At the DFT-r2SCAN level, the 99Ru Mössbauer spectrum of Al6Ru5Fe (No. 71) shows a mean isomer shift against Ru metal of -0.42 mm/s.
At the DFT-r2SCAN level, the 99Ru Mössbauer spectrum of Ga6Ru5Ni (No. 71) shows a mean isomer shift against Ru metal of -0.60 mm/s.